{"compound": "Ba3LaNb2O9", "space_group": "#164", "method": "r²SCAN", "energy above hull [meV/atom]": 34, "cohesive energy [eV/atom]": 6.43, "states at Fermi level [per eV per atom]": 0.28, "unenhanced Sommerfeld coefficient [mJ/(mol K²)]": 9.8, "density [g/cm³]": 6.25}
{"compound": "Sc3Ru", "space_group": "#71", "method": "r²SCAN", "energy above hull [meV/atom]": 34, "cohesive energy [eV/atom]": 4.95, "states at Fermi level [per eV per atom]": 0.83, "unenhanced Sommerfeld coefficient [mJ/(mol K²)]": 7.84, "density [g/cm³]": 4.81}
{"compound": "Mn3Ga (10-10) surface", "space_group": "#194", "system": "4.4 Å thick film", "method": "PBEsol+DMFT", "remark": "not the ground state", "electronic heat capacity coefficient γ [mJ/(mol K²)]": 64.00}
{"compound": "AlBS3", "space_group": "P63", "method": "r²SCAN, quasi-harmonic to first order, at constant pressure, with the electrons' part, if any", "heat capacity at constant pressure at 300 K by r2SCAN [J/(mol K)]": 96.0}